Calculated properties

We ran DFT-r2SCAN on Zn3Y2Ge (Fmmm, orthorhombic) and found that its colour CIELAB (L*) is 73, its colour CIELAB (a*) is 4, its colour CIELAB (b*) is 3 and its colour CIELAB (C*) is 5.

We ran DFT-r2SCAN on BaSi3 (P63/mmc, hexagonal) and found that its colour CIELAB (L*) is 77, its colour CIELAB (a*) is -4, its colour CIELAB (b*) is 3 and its colour CIELAB (C*) is 5.

When NiMnYSi2 (I-4m2, tetragonal) is calculated with DFT-r2SCAN, the colour CIELAB (L*) is 73, the colour CIELAB (a*) is 0.00, the colour CIELAB (b*) is 1 and the colour CIELAB (C*) is 1.

When TiCoSe4 (P2/m, monoclinic) is calculated with r2SCAN+rVV10, the colour CIELAB (L*) is 70, the colour CIELAB (a*) is -1, the colour CIELAB (b*) is 1 and the colour CIELAB (C*) is 1.

We ran DFT-r2SCAN on Hf4IrBi2 (I4/mcm) and found that its colour CIELAB (L*) is 75, its colour CIELAB (a*) is -1, its colour CIELAB (b*) is 5 and its colour CIELAB (C*) is 5.